Simulation summary

Co4GeRu4Si3 (space group Pm, monoclinic) was studied in DFT-PBEsol, where its unit cell volume equals 142.0 Å³ and its number of formula units Z equals 1.
Within DFT-PBE, O3Te (space group R-3, rhombohedral) is found to have a unit cell volume (hexagonal axes) of 409.9 Å³ and a number of atoms in the cell of 24.
NbVIr2Sn2 (space group Pm) was studied in DFT (r2SCAN), where its unit cell volume equals 460.6 Å³ and its number of formula units Z equals 4.
Ti4Cd2C3 (space group P-3m1) was studied in DFT (r2SCAN), where its unit cell volume (Z = 1) equals 121.0 Å³.
Mn2SeTe (space group P-6m2) was studied in DFT-PBE, where its unit cell volume equals 84.43 Å³ and its number of atoms in the cell equals 4.
antifluorite Li2S was studied in DFT (r2SCAN), where its unit cell volume (12 atoms) equals 184.3 Å³.
Within rev-vdW-DF2, Cl3I (space group P-1, triclinic) is found to have a unit cell volume of 238.4 Å³, a number of formula units Z of 2 and a volume per atom of 29.80 Å³.
Within r2SCAN+rVV10, Ba12P2Sb5 (space group C2/m, monoclinic) is found to have a unit cell volume (38 atoms) of 1808 Å³.
CaZnPH (space group R-3m) was studied in PET-OMAD-S (machine-learned potential), where its unit cell volume (hexagonal axes) equals 385.9 Å³ and its number of formula units Z equals 6.
Within PBE+D3(BJ), wurtzite HgTe (space group P63mc, hexagonal) is found to have a unit cell volume of 140.3 Å³ and a number of atoms in the cell of 4.
Within hybrid DFT (HSE06), Hg3Mg2Se3Te3Zn (space group Cm, monoclinic) is found to have a unit cell volume (24 atoms) of 728.0 Å³.
Within MACE-MPA-0 (machine-learned potential), TaNb3O8 (space group Cmmm) is found to have a unit cell volume of 292.8 Å³, a number of atoms in the cell of 24 and a volume per atom of 12.20 Å³.
Sc5RhAu4 (space group P4/mmm) was studied in DFT (r2SCAN), where its unit cell volume (10 atoms) equals 188.1 Å³.
LaSr4Zn (space group P4/mmm, tetragonal) was studied in MACE-MPA-0 (machine-learned potential), where its unit cell volume (6 atoms) equals 255.2 Å³.
B2Ru (space group Fddd, orthorhombic) was studied in PET-OMat-S (machine-learned potential), where its unit cell volume (Z = 8) equals 215.4 Å³.
Within DFT (r2SCAN), LaMg4Ni2 (space group P42/mnm, tetragonal) is found to have a unit cell volume (Z = 2) of 280.3 Å³.